Calculated properties

With PBEsol, we obtain for RhAs (P6$_{3}$/mmc) a unit-cell volume (Z = 2) of 63.41 Å³.
Calculations on La$_{4}$IrPt$_{2}$ (C2/m) with r2SCAN yield a unit cell volume of 419.3 Å³, a number of formula units Z of 2 and a volume per atom of 29.95 Å³.
With r2SCAN, we obtain for Cd$_{2}$GeSiP$_{4}$ (I$\bar{4}$) a unit cell volume of 349.3 Å³, a number of formula units Z of 2 and a volume per atom of 21.83 Å³.
Calculations on HfMo2N3 (P-3m1) with LDA yield a unit-cell volume (12 atoms) of 122.6 Å³ and a volume per atom of 10.21 Å³.
With PET-OMat-S (machine-learned potential), we obtain for PdCu$_{2}$AuSn$_{2}$ (I4mm) a unit cell volume (Z = 2) of 215.4 Å³ and a volume per atom of 17.95 Å³.
With r2SCAN, we obtain for CuGa$_{2}$AsTe$_{2}$ (I$\bar{4}$m2) a cell volume (Z = 2) of 308.8 Å³.
With r²SCAN+rVV10, we obtain for RuPt$_{5}$ (Cmmm) a unit cell volume of 177.9 Å³, a number of formula units Z of 2 and a volume per atom of 14.82 Å³.
With LDA, we obtain for Y$_{3}$Au$_{2}$Ag (P4/mmm) a unit cell volume of 128.3 Å³ and a number of formula units Z of 1.
Calculations on Ni$_{2}$Ga$_{2}$Al (P$\bar{3}$m1) with PET-OMAD-S (machine-learned potential) yield a volume of the unit cell of 67.23 Å³, a number of formula units Z of 1 and a volume per atom of 13.45 Å³.
Calculations on ordered AlGaS$_{0.5}$Se$_{2.5}$ (P$\bar{3}$m1) with rev-vdW-DF2 yield a unit cell volume (10 atoms) of 216.7 Å³ and a volume per atom of 21.67 Å³.
With r2SCAN, we obtain for CaAu$_{4}$Zn$_{2}$ (I4/mmm) a cell volume V (Z = 2) of 255.4 Å³.
With r²SCAN+rVV10, we obtain for BeSi$_{2}$O$_{5}$ (Aem2) a unit-cell volume (32 atoms) of 363.8 Å³ and a volume per atom of 11.37 Å³.